Task: estimate the MACE-MPA-0 (machine-learned potential) result for TaSi2C3 (P3m1).
Answer: unit cell volume 142.0 Å³, number of atoms in the cell 12 and volume per atom 11.83 Å³

Q: What does HSE12s give for Y4SbS3 (I4/mmm)?
A: The unit cell volume is 371.5 Å³ and the number of atoms in the cell is 16.

Task: estimate the DFT (PBEsol) result for RbZnAuS$_{2}$ (No. 67).
Answer: unit cell volume 488.0 Å³ and number of formula units Z 4

Q: What does DFT (r2SCAN) give for Mn2RuO6 (P42/mnm)?
A: The unit cell volume is 174.2 Å³ and the number of atoms in the cell is 18.

Q: What does DFT (r2SCAN) give for RuSi (I4/mmm)?
A: The unit cell volume (Z = 8) is 212.3 Å³.

Task: estimate the DFT (r2SCAN) result for Ca$_{2}$Ni$_{4}$SiP$_{3}$ (No. 99).
Answer: unit cell volume (Z = 1) 143.1 Å³

Q: What does PET-OMat-S (machine-learned potential) give for ZnCN$_{2}$ (No. 122)?
A: The unit cell volume is 435.8 Å³ and the number of atoms in the cell is 32.

Q: What does r²SCAN+D3(BJ)-ATM give for Cd$_{3}$Zn$_{2}$Te$_{5}$ (No. 8)?
A: The unit cell volume is 639.1 Å³ and the number of formula units Z is 2.

Task: estimate the DFT (r2SCAN) result for KLiBeS$_{2}$ (No. 119).
Answer: unit cell volume 182.1 Å³ and number of formula units Z 2

Q: What does r²SCAN+rVV10 give for Mg2NiSi (P63/mmc)?
A: The unit cell volume (Z = 2) is 123.8 Å³.

Q: What does MACE-MPA-0 (machine-learned potential) give for CuCdZn2O4 (Pm)?
A: The unit cell volume (Z = 1) is 106.1 Å³.

Task: estimate the DFT (r2SCAN) result for Y2Cr3O12 (Fddd).
Answer: unit cell volume 1892 Å³ and number of formula units Z 8

Q: What does DFT (PBEsol) give for VFe4S4 (I4/m)?
A: The unit cell volume is 225.6 Å³, the number of atoms in the cell is 18 and the volume per atom is 12.53 Å³.

Q: What does hybrid DFT (HSE06) give for TiNbGa$_{2}$As$_{2}$ (No. 99)?
A: The unit cell volume (Z = 1) is 100.7 Å³.

Q: What does DFT (PBEsol) give for ordered ScZrSe$_{0.5}$S$_{2.5}$ (No. 6)?
A: The unit cell volume is 213.9 Å³ and the number of atoms in the cell is 10.

Q: What does SCAN give for β-Na2S2 (P63/mmc)?
A: The unit cell volume is 172.5 Å³ and the number of formula units Z is 2.